First-principles data

Within r²SCAN+rVV10 shifted to the HSE06 gap, CdPb₂O₂BrCl (No. 8) is found to have a direct optical absorption onset E_onset at 1 μm⁻¹ of 3.41 eV, a calculated E_onset − Eg of 0.22 eV, a direct optical absorption onset E_onset at 10 μm⁻¹ of 4.34 eV, a direct optical absorption coefficient α at λ = 589 nm of 0.00 per μm and a theoretical maximum power conversion efficiency of a 0.5 μm thick solar cell from direct absorption of 1.4 %.
ThAsO₄F (No. 12) was studied in r²SCAN shifted to the HSE06 gap, where its direct optical absorption onset E_onset at 1 μm⁻¹ equals 7.08 eV, its calculated E_onset − Eg equals 0.58 eV, its direct optical absorption onset E_onset at 10 μm⁻¹ equals 7.51 eV, its direct optical absorption coefficient α at λ = 589 nm equals 0.00 per μm and its theoretical maximum power conversion efficiency of a 0.5 μm thick solar cell from direct absorption equals 0.0 %.
hexaborane(10) (B₆H₁₀) (No. 36) was studied in r²SCAN+rVV10 shifted to the HSE06 gap, where its direct optical absorption onset E_onset at 1 μm⁻¹ equals 5.00 eV, its calculated E_onset − Eg equals 0.23 eV, its direct optical absorption onset E_onset at 10 μm⁻¹ equals 5.11 eV, its direct optical absorption coefficient α at λ = 589 nm equals 0.00 per μm and its theoretical maximum power conversion efficiency of a 0.5 μm thick solar cell from direct absorption equals 0.0 %.
AgAuCl2 (C2/m) was studied in r²SCAN+rVV10 shifted to the HSE06 gap, where its direct optical absorption onset E_onset at 1 μm⁻¹ equals 3.93 eV, its calculated E_onset − Eg equals 0.60 eV, its direct optical absorption onset E_onset at 10 μm⁻¹ equals 4.20 eV, its direct optical absorption coefficient α at λ = 589 nm equals 0.00 per μm and its theoretical maximum power conversion efficiency of a 0.5 μm thick solar cell from direct absorption equals 0.1 %.
Within r²SCAN+U shifted to the HSE06 gap, Mn₂Li₃O₅ (No. 2) is found to have a direct optical absorption onset E_onset at 1 μm⁻¹ of 2.90 eV, a calculated E_onset − Eg of 0.15 eV, a direct optical absorption onset E_onset at 10 μm⁻¹ of 4.16 eV, a direct optical absorption coefficient α at λ = 589 nm of 0.00 per μm and a theoretical maximum power conversion efficiency of a 0.5 μm thick solar cell from direct absorption of 5.3 %.
Within r²SCAN+rVV10 shifted to the HSE06 gap, C₁₀H₂₄CdCl₂N₄S₂ (No. 2) is found to have a direct optical absorption onset E_onset at 1 μm⁻¹ of 5.34 eV, a calculated E_onset − Eg of 0.33 eV, a direct optical absorption onset E_onset at 10 μm⁻¹ of 5.39 eV, a direct optical absorption coefficient α at λ = 589 nm of 0.00 per μm and a theoretical maximum power conversion efficiency of a 0.5 μm thick solar cell from direct absorption of 0.0 %.
RbCs₂SeF (No. 123) was studied in r²SCAN+rVV10 shifted to the HSE06 gap, where its direct optical absorption onset E_onset at 1 μm⁻¹ equals 2.92 eV, its calculated E_onset − Eg equals 0.16 eV, its direct optical absorption onset E_onset at 10 μm⁻¹ equals 3.79 eV, its direct optical absorption coefficient α at λ = 589 nm equals 0.00 per μm and its theoretical maximum power conversion efficiency of a 0.5 μm thick solar cell from direct absorption equals 5.3 %.
ScHoO₂Se (No. 11) was studied in r²SCAN shifted to the HSE06 gap (remark: 4f levels left out), where its direct optical absorption onset E_onset at 1 μm⁻¹ equals 3.80 eV, its calculated E_onset − Eg equals 0.54 eV, its direct optical absorption onset E_onset at 10 μm⁻¹ equals 4.36 eV, its direct optical absorption coefficient α at λ = 589 nm equals 0.00 per μm and its theoretical maximum power conversion efficiency of a 0.5 μm thick solar cell from direct absorption equals 0.2 %.
C8H24Cl2N2Si4 (P21/c) was studied in r²SCAN+rVV10 shifted to the HSE06 gap, where its direct optical absorption onset E_onset at 1 μm⁻¹ equals 6.36 eV, its calculated E_onset − Eg equals 0.13 eV, its direct optical absorption onset E_onset at 10 μm⁻¹ equals 7.40 eV, its direct optical absorption coefficient α at λ = 589 nm equals 0.00 per μm and its theoretical maximum power conversion efficiency of a 0.5 μm thick solar cell from direct absorption equals 0.0 %.
Within r²SCAN shifted to the HSE06 gap, Ca₃SrS₄ (No. 65) is found to have a direct optical absorption onset E_onset at 1 μm⁻¹ of 4.10 eV, a calculated E_onset − Eg of 0.70 eV, a direct optical absorption onset E_onset at 10 μm⁻¹ of 4.25 eV, a direct optical absorption coefficient α at λ = 589 nm of 0.00 per μm and a theoretical maximum power conversion efficiency of a 0.5 μm thick solar cell from direct absorption of 0.0 %.
Within r²SCAN+rVV10 shifted to the HSE06 gap, LiCs₂GeCl₅ (No. 36) is found to have a direct optical absorption onset E_onset at 1 μm⁻¹ of 4.17 eV, a calculated E_onset − Eg of 0.37 eV, a direct optical absorption onset E_onset at 10 μm⁻¹ of 5.10 eV, a direct optical absorption coefficient α at λ = 589 nm of 0.00 per μm and a theoretical maximum power conversion efficiency of a 0.5 μm thick solar cell from direct absorption of 0.0 %.
6H-cesium manganese trifluoride was studied in r²SCAN+U shifted to the HSE06 gap, where its direct optical absorption onset E_onset at 1 μm⁻¹ equals 6.66 eV, its calculated E_onset − Eg equals 0.97 eV, its direct optical absorption onset E_onset at 10 μm⁻¹ equals 7.64 eV, its direct optical absorption coefficient α at λ = 589 nm equals 0.00 per μm and its theoretical maximum power conversion efficiency of a 0.5 μm thick solar cell from direct absorption equals 0.0 %.